DFT results

Crystal  Space group  Functional  Result
InNb4Te8  #44  r²SCAN+rVV10 shifted to the HSE06 gap  refractive index at 589 nm (along a) 3.44; refractive index at 589 nm (along b) 3.39; refractive index at 589 nm (along c) 3.37
C31H32BrN3O3  #1  r²SCAN+rVV10 shifted to the HSE06 gap  refractive index at 589 nm (at 44° from c) 1.65; refractive index at 589 nm (at 11° from b) 1.81; refractive index at 589 nm (at 30° from a) 1.97
K2Ni(CO3)2  R-3m  r²SCAN+U shifted to the HSE06 gap  refractive index at 589 nm (across c) 1.73; refractive index at 589 nm (along c) 1.54
Fr2NiSe2  #71  r²SCAN+rVV10 shifted to the HSE06 gap  refractive index at 589 nm (along a) 2.93; refractive index at 589 nm (along b) 2.44; refractive index at 589 nm (along c) 2.23